DFT results

With r²SCAN+rVV10, we obtain for trigonal SnRbAs (P3m1, trigonal) a distance to the convex hull of 12 meV/atom, an atomisation energy per atom of 2.93 eV atom⁻¹, a ρ of 4.66 g/cc and a formation energy with SOC of -0.477 eV atom⁻¹.
Calculations on Li3V2(PO4)3 (P21/c) with r²SCAN+U yield a Curie temperature of 7.5 K, a mean-field transition temperature TMF of 11 K, a ΘCW of 11 K, a width of the magnon spectrum of 5.2 meV, a spin stiffness D of 11 meV Å² and an exchange stiffness of 0.08 pJ/m.
With PET-OMAD-S+D3(BJ) (machine-learned potential), we obtain for trigonal SnHf₄S₇Se₃ (P3m1, trigonal) a Hill shear modulus of 31.41 GPa, an E_VRH of 76.78 GPa, an elastic constant C11 of 132.7 GPa, an elastic constant C12 of 28.70 GPa, an elastic constant C13 of 16.28 GPa and an elastic constant C33 of 60.26 GPa.
Calculations on Mn3CP (Cmcm) with DFT-r2SCAN yield an average net Bader charge per Mn atom of 0.85 e, an average net Bader charge per C atom of -1.47 e and an average net Bader charge per P atom of -1.09 e.
With DFT-HSE06, we obtain for orthorhombic InPt₄ (Imma, orthorhombic) a computed band gap of 0.0 eV.
With r²SCAN+rVV10, we obtain for CoMnSe3 (Pmn21) (remark: the magnetic order is undecided) a maximum local magnetic moment of 4.23 μB, a saturation magnetisation μ_0M_s of 0.00 T, an absolute DOS spin polarization at EF of 0.00 % and an energy change from FM to the most stable non-FM ordering of -109 meV per magnetic atom.
With DFT-r2SCAN, we obtain for NiPdAl (P4/nmm) a Pd quadrupolar coupling constant CQ (absolute value) of 96.8 MHz, a maximum palladium nuclear quadrupole resonance (NQR) frequency of 29.1 MHz, an electric field gradient Vzz at Al of -1.18 ×10²¹ V/m², an asymmetry parameter of the electric field gradient at Al of 0.00, an Al quadrupolar coupling constant CQ (absolute value) of 4.18 MHz and a maximum aluminum nuclear quadrupole resonance (NQR) frequency of 1.25 MHz.
Calculations on Mg3PdGa (Pm) with DFT-r2SCAN yield an absorption cross section per particle volume (C_abs/V) for a small sphere immersed in water, 400 to 700 nm of 12 μm²/μm³ and an absorption cross section per particle volume (C_abs/V) for a small sphere immersed in water, 700 to 1350 nm of 3.3 μm²/μm³.
With HSE06 with spin–orbit coupling, we obtain for holes in monoclinic strontium metavanadate (C2/c, monoclinic) (remark: The holes are so heavy that they may hop rather than move in bands, which the calculation assumes) a peak thermoelectric power factor per relaxation time at room temperature of 9.1 ×10¹⁰ W/(m K² s), a peak thermoelectric power factor per relaxation time at 600 K of 11 ×10¹⁰ W/(m K² s) and a peak thermoelectric power factor per relaxation time at 900 K of 11 ×10¹⁰ W/(m K² s).
With DFT-r2SCAN, we obtain for monoclinic Sn₃In₃Au₄ (Cm, monoclinic) a density of states at the Fermi energy of 0.32 per eV per atom.
Calculations on rhombohedral TaInMn₂O₆ (R3, rhombohedral) with DFT (LDA) (remark: doubtful: it includes the strain energy of another functional's geometry) yield a ΔHf of -2.1 eV atom⁻¹.
Calculations on neutral V_{Au} (site 6 of 7) in orthorhombic InAu₁₄Pd (Amm2, orthorhombic) (32-atom cell, chemical potentials of the pure elements) with DFT-HSE06 (remark: doubtful: it includes the strain energy of another functional's geometry) yield a formation energy E_f of 0.6 eV.
Calculations on monoclinic lanthanum monosilicate (C2/c, monoclinic) (for T = 300 K) with DFT-r2SCAN yield a median mean free path (MFP) of heat-conducting phonons of 19 nm, a median group speed of heat-conducting phonon modes of 2.3 km/s and a median lifetime of heat-carrying phonons of 6.9 ps.
Calculations on a film of monoclinic Pd₅B₂(100) on tetragonal TiGa₃(101), fit 2 with r²SCAN+rVV10 yield a work of separation W_sep of 3.53 J/m2, a shortest interfacial contact distance of 2.44 Å and a work function difference (Pd₅B₂ minus TiGa₃) of -0.0722 eV.
Calculations on monoclinic ordered ZnS₀.₇₅Te₀.₂₅ (Pm, monoclinic) with CAM-B3LYP yield a computed min. direct gap of 4.575 eV.
With r²SCAN+rVV10 with HSE06 band edges, we obtain for a vertical PtSSe/WSTe heterostructure of monolayers a conduction band step from WSTe to PtSSe of -0.840 eV.